Calculated properties

Within r2SCAN with HSE06 band edges, N on O's site in SrBi2Nb2O9 (space group Cmc21) (site 8b at 0.08 0.48 0.2) (remark: further charges may be stable) is found to have an emission FWHM at 300 K for electron capture in charge state 0 of 0.64 eV.
The Ta_Hf defect in orthorhombic HfRbF5 (space group Cmce) was studied in r2SCAN with HSE06 band edges, where its PL band width W(300 K) for hole capture by the 0 state equals 0.82 eV.
Within r2SCAN with HSE06 band edges, the Si_i defect in two-layer pseudowollastonite (CaSiO3) (remark: further charges may be stable) is found to have a PL band width W(300 K) for hole capture by the 0 state of 0.85 eV.
Within r2SCAN+rVV10 with HSE06 band edges, the S_F defect in triclinic SrSbS2F (space group P-1) (Wyckoff position 2i (0.0, 0.25, 1.0)) (remark: further charges may be stable) is found to have a PL band width W(300 K) for hole capture by the -1 state of 0.37 eV.
Within r2SCAN with HSE06 band edges, the Vac_Ca defect in monoclinic Ca2Ba3Si2N6 (space group C2/c) is found to have an emission FWHM at 300 K for electron capture in charge state -1 of 0.40 eV.
The Pt_Zr defect in cubic ZrPtBa2O6 (space group Fm-3m) was studied in r2SCAN with HSE06 band edges (remark: further charges may be stable), where its PL band width W(300 K) for hole capture by the -1 state equals 0.40 eV.
The Sc_Y defect in rhombohedral ScY3O6 (space group R-3) was studied in r2SCAN with HSE06 band edges (remark: further charges may be stable), where its emission FWHM at 300 K for electron capture in charge state +1 equals 0.69 eV.
Within r2SCAN+rVV10 with HSE06 band edges, the Li_Zn defect in monoclinic ordered Mg0.5Zn0.5Se (space group Cm) (Wyckoff position 2a (0.75, 0, 0.25)) (remark: further charges may be stable) is found to have an emission FWHM at 300 K for electron capture in charge state 0 of 0.38 eV.
Within r2SCAN with HSE06 band edges, Cr on Mg's site in BaMg5As4 (space group P-3m1) (site 2d at 1/3 2/3 0.21) is found to have a PL band width W(300 K) for hole capture by the -1 state of 0.29 eV.
The Cr_Bi defect in trigonal Bi2SrO6 (space group P-31m) was studied in r2SCAN with HSE06 band edges, where its PL band width W(300 K) for hole capture by the 0 state equals 0.49 eV.
The Al_Si defect in X2-Y2SiO5 (space group C2/c) was studied in r2SCAN with HSE06 band edges, where its emission FWHM at 300 K for electron capture in charge state 0 equals 0.71 eV.
Within r2SCAN with HSE06 band edges, the Vac_Pd defect in orthorhombic PdCa2O4 (space group Pbam) (remark: further charges may be stable) is found to have a PL band width W(300 K) for hole capture by the -2 state of 0.34 eV.